Calculated properties

Zn5Nd (P6/mmm, hexagonal) was studied in DFT-r2SCAN, where its bulk modulus equals 87 GPa. B3ON2F (Cc, monoclinic) was studied in r2SCAN+rVV10, where its bulk modulus equals 50 GPa. Within r2SCAN+U, WY3O7 (C222_1, orthorhombic) is found to have a bulk modulus of 163 GPa. Within DFT-PBEsol, Sc4RuIr3 (I4/mmm) is found to have a bulk modulus of 178 GPa. Within DFT-r2SCAN, Sc5Ge2Se2 (Cmce, orthorhombic) is found to have a bulk modulus of 82 GPa. Within DFT-r2SCAN, cubic Laves phase lanthanum dialuminide is found to have a bulk modulus of 70 GPa. Measurements on it find a bulk modulus of 69 GPa. La6RhAl2 (P-62m) was studied in DFT-r2SCAN, where its bulk modulus equals 36 GPa. In2BaSe4 (I422, tetragonal) was studied in r2SCAN+rVV10, where its bulk modulus equals 30 GPa. Within SCAN, Ca3Ga3TaSi2O14 (P321) is found to have a bulk modulus of 116 GPa. Within DFT-r2SCAN, Hf2MgNa2S6 (C2/m, monoclinic) is found to have a bulk modulus of 45 GPa. SnAu2Pd5 (I4/mmm, tetragonal) was studied in DFT-r2SCAN, where its bulk modulus equals 168 GPa. SnSi5 (P3m1, trigonal) was studied in DFT (LDA), where its bulk modulus equals 83 GPa. Within MACE-MPA-0 (machine-learned potential), Ti2Sr3GeO9 (P-3m1, trigonal) is found to have a bulk modulus of 169 GPa. Fe3Li2SbO8 (P6_3mc, hexagonal) was studied in r2SCAN+U, where its bulk modulus equals 151 GPa. Sr2AuSi3 (P6/mmm) was studied in DFT-r2SCAN, where its bulk modulus equals 70 GPa. strontium orthogermanate (P2_1/c, monoclinic) was studied in DFT-r2SCAN, where its bulk modulus equals 88 GPa.